Simulation summary

At the PBE0 level, brownmillerite dicalcium ferrite shows a conventional cell volume of 446.0 Å³ and a number of atoms in the cell of 36.

According to r²SCAN, FrRb2As (space group Fm-3m) has a unit cell volume (16 atoms) of 649.0 Å³ and a volume per atom of 40.56 Å³.

According to r²SCAN, AuGeSb (space group F-43m) has a unit cell volume (Z = 4) of 280.8 Å³.

According to r²SCAN, TiMn6Ge6 (space group P6/mmm) has a cell volume V (Z = 1) of 180.8 Å³ and a volume per atom of 13.91 Å³.